First-principles data

Compound	Method	Largest thickness-shear coupling k² [%]	Largest effective transverse piezoelectric coefficient of a clamped film [C/m²]	Largest piezoelectric energy harvesting (PEH) figure of merit [GPa]
wurtz-kesterite Cu2ZnSiS4	r2SCAN	0.5	0.19	0.5